Simulation summary

Compound, Theory, Volume change on formation from the elements [%], Heat of formation [eV/atom], Signed distance to the convex hull of competing phases (negative if stable) [eV/atom]
"doubly substituted Ni13In9 (Ni → Pt at 4 of 13 Ni sites, In → Zn at 3 of 9 In sites)", r2SCAN, -9.97, -0.277, 0.076